{"compound": "Sc2TiN3", "space_group": "Immm", "method": "r2SCAN meta-GGA", "density of electronic states g(E) within roughly 0.2 eV on either side of the Fermi level [states/eV per atom]": 0.235, "polarization-averaged intraband plasma energy [eV]": 4.943, "direction-averaged resistivity scaling figure of merit (ρ0λ) [10⁻¹⁶ Ω m²]": 13.45}
{"compound": "Pb6(Te2O6)(TeO3)2Br4", "space_group": "C2/m", "method": "HSE06 hybrid DFT", "calculated smallest direct gap [eV]": 3.61, "calculated Eg (with SOC) [eV]": 3.41, "calculated smallest same-k valence-to-conduction gap with SOC [eV]": 3.42}
{"compound": "LaCu2(10-11)/hexagonal gallium nitride (10-10) junction", "method": "r²SCAN+rVV10", "remark": "this method failed a lab check: work of separation", "work of separation [J m-2]": 2.58}
{"compound": "CuC3N3H4Cl", "space_group": "#2", "method": "HSE06 hybrid DFT", "high-frequency dielectric constant ε∞": 3.02, "n": 1.74, "optical anisotropy Δn": 0.257, "reflectivity below the band gap": 0.073, "clamped-ion polarisability [Å³ per formula unit]": 12.4}
{"compound": "AlGa4InSb6", "space_group": "#25", "method": "vdW-DF", "remark": "doubtful: the gap is so narrow that the bands may be crossed or inverted", "calculated energy gap [eV]": 0.12}
{"compound": "Pb5I2F8", "space_group": "R3m", "method": "r²SCAN and r²SCAN+rVV10", "ordinary index of refraction no (E ⊥ c)": 2.090, "refractive index nc (E ∥ c)": 2.124}
{"compound": "Cu3Ga5La2", "space_group": "#115", "method": "r2SCAN meta-GGA", "density of electronic states at εF [per eV per atom]": 0.38}
{"compound": "MgCd3O4", "space_group": "P-43m", "system": "(100) surface, ending in half a plane of Cd over 2 O, from the bulk band edges", "method": "r2SCAN meta-GGA", "surface ionization potential (IP) [eV]": 5.35}
{"compound": "Y4TiP5", "space_group": "I4/m", "method": "rSCAN", "density of electronic states g(E) within roughly 0.2 eV on either side of the Fermi level [states/eV per atom]": 0.274}
{"compound": "indium(101)/tetragonal germanium dioxide (100) junction", "method": "r²SCAN+rVV10", "minimum distance across the interface d_min [Å]": 2.47, "interface dipole [eV]": -1.51}
{"compound": "AgMo3O14P2", "space_group": "#11", "method": "r²SCAN+U", "C46 [GPa]": -4.1}
{"compound": "FMnNa2O4P", "space_group": "#14", "method": "r²SCAN+U", "electron effective mass mn* (density of states) [mₑ]": 0.50, "electron effective density of states (Nc) at 300 K [per cm³]": 9e+18, "energy difference from the first conduction band to the next with the same spin [eV]": 0.91, "effective mass of a hole (m*h) [mₑ]": 12, "density of states effective mass of holes [mₑ]": 10, "effective density of states in the valence band at 300 K [per cm³]": 8.2e+20}